DFT results

Calculations on Al$_2$GeN$_4$Zn (Pmn2$_1$) with r2SCAN+rVV10 yield a net magnetic moment of 0.00 μB per formula unit. Calculations on Cs2ReClF5 (I4mm) with r2SCAN yield a net magnetic moment of 0.00 μB per formula unit. With optB86b-vdW, we obtain for Rh$_2$SnV (I4/mmm) a net magnetic moment of 1.22 μB per formula unit. With r2SCAN, we obtain for NNiOSc (P4/mmm) a net magnetic moment of 0.00 μB per formula unit. With r2SCAN, we obtain for MoO$_6$V$_3$ (R3) (remark: doubtful; other calculations of this phase find no net moment) a net magnetic moment of 3.0 μB per formula unit. With r2SCAN, we obtain for barium cyanamide (R3c) a net magnetic moment of 0.00 μB per formula unit. With r2SCAN, we obtain for H$_3$Li$_2$Pt$_2$ (Pmmm) a net magnetic moment of 0.00 μB per formula unit. With PBE+U, we obtain for Sr3CoRhO6 (C2/c) a net magnetic moment of 2.00 μB per formula unit. With PBEsol, we obtain for Fe$_2$MnNi (R$\bar{3}$m) (remark: doubtful; another spin order may be lower) a net magnetic moment of 2.49 μB per formula unit. Calculations on Hf2VSSe5 (P3m1) with sX-LDA (remark: another spin order may be lower) yield a net magnetic moment of 1.21 μB per formula unit. With PBEsol, we obtain for AuLaMn$_2$ (R3m) (remark: not the ground state) a net magnetic moment of 6.52 μB per formula unit. With HSE06, we obtain for HfO$_3$V (R$\bar{3}$) a net magnetic moment of 0.00 μB per formula unit. Calculations on AlLaO$_6$SrV (I$\bar{4}$) with r2SCAN+U yield a net magnetic moment of 0.00 μB per formula unit. With r2SCAN+rVV10, we obtain for F$_9$Ge$_2$Nb (P$\bar{3}$c1) a net magnetic moment of 0.00 μB per formula unit. Calculations on cobalt oxyhydroxide (R$\bar{3}$m) with r2SCAN yield a net magnetic moment of 0.00 μB per formula unit. Calculations on BHS (R3m) with vdW-DF3-opt2 yield a net magnetic moment of 0.00 μB per formula unit. With r2SCAN+U, we obtain for FeGe$_3$O$_8$ (Pmmm) a net magnetic moment of 4.01 μB per formula unit. With r2SCAN, we obtain for calcium ruthenium trioxide (I4/mcm) a net magnetic moment of 2.00 μB per formula unit. With r2SCAN+D4, we obtain for BN (P-6m2) a net magnetic moment of 0.00 μB per formula unit. Calculations on LiNi$_5$P (P4/mmm) with LDA yield a net magnetic moment of 0.00 μB per formula unit. With HSE06, we obtain for FrRhF6 (R-3) (remark: other calculations of this phase find no net moment) a net magnetic moment of 2.0 μB per formula unit. Calculations on Sr2FeOsO6 (P4/m) with r2SCAN+U yield a net magnetic moment of 0.00 μB per formula unit. Calculations on GeKP (P6$_3$mc) with r2SCAN yield a net magnetic moment of 0.00 μB per formula unit. Calculations on CaTh2Br6 (C2/m) with r2SCAN+rVV10 yield a net magnetic moment of 0.00 μB per formula unit.